Calculated properties

| Compound | Space group | Case | Method | Remark | Result |
|---|---|---|---|---|---|
| P63/mmc C(0001) on P-3m1 La2O3(0001) | - | - | r2SCAN+rVV10 | - | shortest distance across the interface 3.15 Å; interface dipole potential step ΔV -0.36 eV |
| P4/mmm NbIr(100) on Cmcm CaPtO3(010) | - | - | r2SCAN+rVV10 | this method failed a lab check: work of separation | interface separation energy 5.71 J m-2 |
| tetragonal BaCaIr2Si2 | P4mm, no. 99 | - | r2SCAN+rVV10 | - | wavelength of the dip in R(λ) 400 nm; dip reflectivity R_dip 30 % |
| Ag2BeSnSe4 | I-4 | electrons | r2SCAN + SOC | The undoped crystal's own electrons and holes change the coefficient by 10 μV/K or more up to 10¹⁸ per cm³ at 900 K, and the second set's often at heavier doping and lower temperature too. Those values hang on the gap, and on giving electrons and holes the same relaxation time. r2SCAN usually makes a gap too narrow. HSE06 gives these bands a gap of 1.39 eV | maximum S²σ/τ at 300 K 3.4 ×10¹⁰ W/(m K² s); maximum S²σ/τ at 600 K 10 ×10¹⁰ W/(m K² s); maximum S²σ/τ at 900 K 18 ×10¹⁰ W/(m K² s) |
| tetragonal FeCo4Ni4 | I4/mmm, no. 139 | (301) slab | r2SCAN | - | E_vac − EF 4.94 eV |
| monoclinic AgCu2TeS | P21/m, no. 11 | - | r2SCAN | - | n(Te 5p) per atom summed over filled states 4.6; normalized first moment of the occupied Te 5p projected density of states about EF -3.19 eV; n(S 3p) per atom summed over filled states 4.9; normalized first moment of the occupied S 3p projected density of states about EF -4.06 eV |
| cubic ordered Sr0.5Ca0.5Ir2 | F-43m, no. 216 | - | r2SCAN | - | DOS(EF) 0.61 per eV per atom |
| Co3Ni8 | C2/m | - | r2SCAN | - | bulk elastic modulus 221 GPa |
| tetragonal Ag4Zn4Ga | I4/mmm, no. 139 | - | r2SCAN | - | formation energy per atom 0.01 eV per atom |
| CuGaGeTe4 | I-4 | (100) surface, ending in 2 Te over CuGaGe, from the bulk band edges | HSE06 | - | conduction band minimum below the vacuum level 3.98 eV |
| K2NiF4-type potassium tetrafluoromanganate(II) | - | - | r2SCAN+U | has imaginary modes | most negative phonon frequency -24 cm-1; phonon cut-off frequency ν_max 506 cm-1; highest longitudinal-optic mode frequency at the Brillouin zone centre 492 cm-1 |
| tetragonal Ti2Pt9Ge | P4/mmm, no. 123 | neutral Pt-site vacancy (site 3 of 4), 24-atom cell, from the pure elements | PBEsol | - | energy of formation 2.08 eV |